Simulation summary

Q: What does DFT-r2SCAN give for Sc$_{3}$GeS$_{2}$ (C2/m)?
A: The volume of the conventional unit cell (Z = 4) is 454.3 Å³.

Task: estimate the DFT-r2SCAN result for V$_{2}$FeB$_{2}$ (Immm).
Answer: volume of the conventional unit cell (10 atoms) 94.00 Å³

Q: What does rev-vdW-DF2 give for FeSe (P6$_{3}$mc)?
A: The volume of the conventional unit cell is 64.63 Å³, the number of atoms in the cell is 4 and the volume per atom is 16.16 Å³.

Task: estimate the optB86b-vdW result for YTeSe4 (Cmc21).
Answer: volume of the conventional unit cell (Z = 4) 702.5 Å³ and volume per atom 29.27 Å³

Task: estimate the DFT-HSE06 result for Ta2PtPd (Cmmm).
Answer: volume of the conventional unit cell 128.1 Å³, number of atoms in the cell 8 and volume per atom 16.02 Å³

Q: What does DFT-PBEsol give for Na$_{2}$CrO$_{4}$ (Cmcm)?
A: The volume of the conventional unit cell (Z = 4) is 383.4 Å³.

Task: estimate the r2SCAN+SOC result for TaHfRu$_{6}$ (P4/mmm).
Answer: volume of the conventional unit cell 118.4 Å³ and number of atoms in the cell 8

Task: estimate the BEEF-vdW result for BiCu3S3 (P212121).
Answer: volume of the conventional unit cell 574.8 Å³ and number of formula units Z 4

Q: What does DFT-PBEsol give for SrCaIrAuIn$_{4}$ (P1)?
A: The volume of the conventional unit cell (Z = 2) is 372.7 Å³.

Task: estimate the AM05 result for Sn$_{4}$Ge$_{10}$SiC (Pm).
Answer: volume of the conventional unit cell (Z = 1) 388.1 Å³

Q: What does vdW-DF2 give for Mg3Cd3SeTe5 (P3m1)?
A: The volume of the conventional unit cell (Z = 1) is 435.0 Å³ and the volume per atom is 36.25 Å³.

Task: estimate the revPBE result for Si$_{2}$GeO$_{6}$ (C222).
Answer: volume of the conventional unit cell 270.7 Å³, number of formula units Z 2 and volume per atom 15.04 Å³

Task: estimate the r2SCANh result for KCu2NbSe4 (Ama2).
Answer: volume of the conventional unit cell (32 atoms) 840.3 Å³

Q: What does DFT-r2SCAN give for CaCd$_{2}$P$_{2}$ (P$\bar{3}$m1)?
A: The volume of the conventional unit cell is 112.1 Å³, the number of formula units Z is 1 and the volume per atom is 22.42 Å³.

Q: What does DFT-r2SCAN give for K$_{3}$Np$_{2}$O$_{5}$F$_{2}$ (I4/mmm)?
A: The volume of the conventional unit cell (24 atoms) is 418.6 Å³.

Task: estimate the DFT (LDA) result for LiCo2Ge (Fm-3m).
Answer: volume of the conventional unit cell (16 atoms) 165.1 Å³

Task: estimate the DFT-r2SCAN result for Cr$_{5}$ReB$_{4}$ (Amm2).
Answer: volume of the conventional unit cell 184.2 Å³, number of formula units Z 2 and volume per atom 9.210 Å³

Task: estimate the optB88-vdW result for WMoTe2S2 (P3m1).
Answer: volume of the conventional unit cell 133.0 Å³ and number of formula units Z 1

Task: estimate the DFT-r2SCAN result for GdYPt2In (P42/mnm).
Answer: volume of the conventional unit cell 444.2 Å³, number of atoms in the cell 20 and volume per atom 22.21 Å³

Task: estimate the DFT-r2SCAN result for ErNiAs (P6$_{3}$/mmc).
Answer: volume of the conventional unit cell (12 atoms) 210.5 Å³

Task: estimate the r2SCAN+rVV10 result for Fe$_{2}$Al (P$\bar{3}$m1).
Answer: volume of the conventional unit cell 73.08 Å³ and number of atoms in the cell 6

Q: What does SevenNet-l3i5 (machine-learned potential) give for orthorhombic MgSiN$_{2}$ (Pna2$_{1}$)?
A: The volume of the conventional unit cell (16 atoms) is 173.7 Å³ and the volume per atom is 10.85 Å³.

Task: estimate the DFT-r2SCAN result for Hg$_{5}$Se$_{4}$Te (I$\bar{4}$m2).
Answer: volume of the conventional unit cell 616.5 Å³ and number of atoms in the cell 20

Q: What does r2SCAN-L give for Be3Zn3Se5Te (P3m1)?
A: The volume of the conventional unit cell (12 atoms) is 252.3 Å³.

Task: estimate the DFT-PBE result for Ti$_{2}$BS (P6$_{3}$/mmc).
Answer: volume of the conventional unit cell (8 atoms) 106.5 Å³

Task: estimate the OFR2 result for SrMgAl$_{4}$ (F$\bar{4}$3m).
Answer: volume of the conventional unit cell 502.2 Å³ and number of formula units Z 4

Task: estimate the optB86b-vdW result for NaLi$_{5}$BeTe$_{4}$ (C2/c).
Answer: volume of the conventional unit cell 1063 Å³ and number of formula units Z 4

Q: What does DFT-r2SCAN give for KMgFe$_{4}$As$_{4}$ (P4/mmm)?
A: The volume of the conventional unit cell (Z = 1) is 190.6 Å³.

Task: estimate the HSE06+D3 result for Ni3Ti-type ZrPd$_{3}$.
Answer: volume of the conventional unit cell 242.6 Å³, number of atoms in the cell 16 and volume per atom 15.16 Å³

Q: What does DFT-r2SCAN give for Sr$_{2}$BiTaO$_{6}$ (C2/m)?
A: The volume of the conventional unit cell is 295.6 Å³, the number of atoms in the cell is 20 and the volume per atom is 14.78 Å³.

Q: What does DFT-PBE give for Ge$_{3}$Si (P$\bar{4}$m2)?
A: The volume of the conventional unit cell is 91.83 Å³ and the number of formula units Z is 1.

Q: What does PET-OMat-S (machine-learned potential) give for HfZrSn$_{2}$S$_{8}$ (C222)?
A: The volume of the conventional unit cell is 631.3 Å³, the number of formula units Z is 2 and the volume per atom is 26.30 Å³.